DFT results

- elpasolite Cs2KAlF6: r2SCAN unit cell volume 697.2 Å³, number of formula units Z 4, volume per atom 17.43 Å³
- rhombohedral MnMo2O7 [R-3, rhombohedral]: r2SCAN cell volume V (hexagonal axes, 30 atoms) 577.2 Å³
- tetragonal LaPd2Si2 [I4/mmm, tetragonal]: PBE unit-cell volume (Z = 2) 184.8 Å³, volume per atom 18.48 Å³
- trigonal ordered Cd0.5Zn0.5S [P3m1, trigonal]: PET-OMAD-S (machine-learned potential) unit cell volume 350.4 Å³, number of atoms in the cell 16